| compound | space group | functional | remark | result |
|---|---|---|---|---|
| Nb6AlSn | Pm-3 | DFT (r2SCAN) | - | total magnetic moment 1.32 μB/formula unit |
| CuZn5O6 | P3m1 | LAK | another spin order may be lower | magnetic moment 1.00 μB/formula unit |
| magnesium cyanamide (MgCN2) | I-42d | r²SCAN+rVV10 | - | magnetic moment per formula unit 0.00 μB |
| uranium diarsenide (UAs2) | P4/nmm | vdW-DF2 | in its own antiferromagnetic order | magnetic moment 0.00 μB per formula unit |
| AsSeI | P21/c | r²SCAN+rVV10 | - | total spin moment 0.00 μB per formula unit |
| Rb2B3C22 | P-62m | DFT (r2SCAN) | - | total magnetic moment 0.00 μB per formula unit |
| CeTeH | P63/mmc | WC | another spin order may be lower | total magnetic moment 0.98 μB/formula unit |
| NaRh4As3 | P4/mmm | DFT (r2SCAN) | - | net moment per formula unit 0.00 μB |
| FeIrNiGa | F-43m | PBEsol+SOC | - | total spin moment 3.53 μB/formula unit |
| Mn5Fe2 | C2/c | DFT (r2SCAN) | - | total magnetic moment per formula unit 0.00 Bohr magnetons |
| vanadium ditelluride (VTe2) | P-6m2 | DFT (r2SCAN) | other calculations of this phase find no net moment | net magnetic moment 1.00 μB/formula unit |
| LiBa2UTe5 | Cmc21 | r²SCAN+rVV10 | - | total magnetic moment 0.00 μB per formula unit |